DFT results

At the r2SCAN+rVV10 level, C20H14N2O2 (P21/c) shows a number of electrons in occupied 2p states per C atom of 2.7, a VBM-referenced center of mass of the occupied C 2p partial DOS of -5.51 eV, a number of electrons in occupied 1s states per H atom of 0.6, a VBM-referenced center of mass of the occupied H 1s partial DOS of -6.66 eV, a number of electrons in occupied 2p states per O atom of 4.6 and a VBM-referenced center of mass of the occupied O 2p partial DOS of -5.76 eV.
At the r2SCAN+U level, Sr3TiTaO7 (Imm2) shows a number of electrons in occupied 3d states per Ti atom of 2.1, a centroid of the occupied Ti 3d PDOS (EF = 0) of -4.98 eV, a number of electrons in occupied 5d states per Ta atom of 2.6, a centroid of the occupied Ta 5d PDOS (EF = 0) of -7.22 eV, a number of electrons in occupied 2p states per O atom of 5.1 and a centroid of the occupied O 2p PDOS (EF = 0) of -5.76 eV.
At the r²SCAN level, Ca2RuO4 (I4/mmm) shows a number of electrons in occupied 4d states per Ru atom of 5.9, a centroid of the occupied Ru 4d PDOS (EF = 0) of -4.24 eV, a number of electrons in occupied 2p states per O atom of 5.1 and a centroid of the occupied O 2p PDOS (EF = 0) of -4.14 eV.
At the r²SCAN level, Sr2AgSn (Fm-3m) shows a number of electrons in occupied 4d states per Ag atom of 9.9, a centroid of the occupied Ag 4d PDOS (EF = 0) of -4.44 eV, a number of electrons in occupied 5s states per Sn atom of 1.7, a centroid of the occupied Sn 5s PDOS (EF = 0) of -6.73 eV, a number of electrons in occupied 5p states per Sn atom of 4.1 and a centroid of the occupied Sn 5p PDOS (EF = 0) of -1.07 eV.
At the r²SCAN level, La3Rh2Ge3 (Cmcm) shows a number of electrons in occupied 5d states per La atom of 2.1, a centroid of the occupied La 5d PDOS (EF = 0) of -2.23 eV, a number of electrons in occupied 4f states per La atom of 0.2, a centroid of the occupied La 4f PDOS (EF = 0) of -1.60 eV, a number of electrons in occupied 4d states per Rh atom of 8.3 and a centroid of the occupied Rh 4d PDOS (EF = 0) of -2.54 eV.
According to r²SCAN, La8CoIrPt2 (P2/m) has a number of electrons in occupied 5d states per La atom of 2.1, a centroid of the occupied La 5d PDOS (EF = 0) of -1.84 eV, a number of electrons in occupied 4f states per La atom of 0.2, a centroid of the occupied La 4f PDOS (EF = 0) of -2.10 eV, a number of electrons in occupied 3d states per Co atom of 7.9 and a centroid of the occupied Co 3d PDOS (EF = 0) of -1.75 eV.
At the r²SCAN level, V5Zn2C3 (R-3m) shows a number of electrons in occupied 3d states per V atom of 3.9, a centroid of the occupied V 3d PDOS (EF = 0) of -2.67 eV, a number of electrons in occupied 3d states per Zn atom of 9.9, a centroid of the occupied Zn 3d PDOS (EF = 0) of -6.89 eV, a number of electrons in occupied 2p states per C atom of 3.3 and a centroid of the occupied C 2p PDOS (EF = 0) of -4.63 eV.
At the r²SCAN level, CaMgAu2 (R-3m) shows a number of electrons in occupied 5d states per Au atom of 9.8 and a centroid of the occupied Au 5d PDOS (EF = 0) of -4.86 eV.
According to r²SCAN, La2Rh4PtGe3 (P-4m2) has a number of electrons in occupied 5d states per Pt atom of 9.0, a centroid of the occupied Pt 5d PDOS (EF = 0) of -3.30 eV, a number of electrons in occupied 4s states per Ge atom of 1.4, a centroid of the occupied Ge 4s PDOS (EF = 0) of -9.23 eV, a number of electrons in occupied 4p states per Ge atom of 2.7 and a centroid of the occupied Ge 4p PDOS (EF = 0) of -3.58 eV.
According to r2SCAN+rVV10, C10H16MoN6 (P-1) has a number of electrons in occupied 4d states per Mo atom of 4.7, a VBM-referenced center of mass of the occupied Mo 4d partial DOS of -2.80 eV, a number of electrons in occupied 2p states per C atom of 2.5, a VBM-referenced center of mass of the occupied C 2p partial DOS of -7.55 eV, a number of electrons in occupied 2p states per N atom of 3.4 and a VBM-referenced center of mass of the occupied N 2p partial DOS of -5.71 eV.
According to r²SCAN, Ta2Cr3Si (P63/mmc) has a number of electrons in occupied 5d states per Ta atom of 4.0, a centroid of the occupied Ta 5d PDOS (EF = 0) of -2.42 eV, a number of electrons in occupied 3d states per Cr atom of 5.2, a centroid of the occupied Cr 3d PDOS (EF = 0) of -2.14 eV, a number of electrons in occupied 3p states per Si atom of 3.0 and a centroid of the occupied Si 3p PDOS (EF = 0) of -4.21 eV.
According to r2SCAN+rVV10, PaHTeS (R3m) has a number of electrons in occupied 6d states per Pa atom of 2.9, a number of electrons in occupied 5f states per Pa atom of 1.6, a VBM-referenced center of mass of the occupied Pa 5f partial DOS of -1.35 eV, a number of electrons in occupied 1s states per H atom of 1.0, a VBM-referenced center of mass of the occupied H 1s partial DOS of -3.87 eV and a number of electrons in occupied 5s states per Te atom of 1.7.
According to r2SCAN+U, Cs2RbCrO4 (C2) has a number of electrons in occupied 2p states per O atom of 5.0 and a VBM-referenced center of mass of the occupied O 2p partial DOS of -3.86 eV.
At the r²SCAN level, La2AlSn8 (P4/mmm) shows a number of electrons in occupied 5s states per Sn atom of 1.5, a centroid of the occupied Sn 5s PDOS (EF = 0) of -6.90 eV, a number of electrons in occupied 5p states per Sn atom of 2.4 and a centroid of the occupied Sn 5p PDOS (EF = 0) of -2.81 eV.
According to r²SCAN, MnPd2Cu5 (Pbam) has a number of electrons in occupied 3d states per Mn atom of 5.5, a centroid of the occupied Mn 3d PDOS (EF = 0) of -3.23 eV, a number of electrons in occupied 4d states per Pd atom of 9.5, a centroid of the occupied Pd 4d PDOS (EF = 0) of -3.24 eV, a number of electrons in occupied 3d states per Cu atom of 9.8 and a centroid of the occupied Cu 3d PDOS (EF = 0) of -2.69 eV.
At the r²SCAN level, Hf5Zn (P4/mmm) shows a number of electrons in occupied 5d states per Hf atom of 3.1, a centroid of the occupied Hf 5d PDOS (EF = 0) of -1.63 eV, a number of electrons in occupied 3d states per Zn atom of 9.9 and a centroid of the occupied Zn 3d PDOS (EF = 0) of -7.42 eV.